## K8Rh3O8 (space group C2/m, monoclinic)
r2SCAN meta-GGA results
spin polarisation of current: 100 %